KLi4Pd3F12 in Im-3 was studied in r2SCAN, where its vibrational entropy (50 K) equals 28 J/(mol K), its vibrational entropy (100 K) equals 112 J/(mol K), its vibrational entropy (200 K) equals 304 J/(mol K), its vibrational entropy (298 K) equals 460 J/(mol K), its vibrational entropy (600 K) equals 778 J/(mol K) and its vibrational entropy (1000 K) equals 1026 J/(mol K).